DFT results

| crystal | space group | functional | magnetic moment per formula unit [μB] |
|---|---|---|---|
| Be₂TeS | Pna2₁ | r2SCAN+rVV10 | 0.00 |
| AlZnCu₄ | P4/nmm | r2SCAN meta-GGA | 0.00 |